Dy3TmS6 (space group R-3, no. 148); r2SCAN+rVV10 (remark: 4f levels left out); energy above hull 43 meV/atom; density 5.64 g/cm³
LaRhSi2 (space group Pnma, no. 62); DFT (r2SCAN); states at the Fermi level per eV per atom of its element (La 5d) 0.54; states at the Fermi level per eV per atom of its element (La 4f) 0.079; states at the Fermi level per eV per atom of its element (Rh 4d) 0.51; states at the Fermi level per eV per atom of its element (Si 3p) 0.25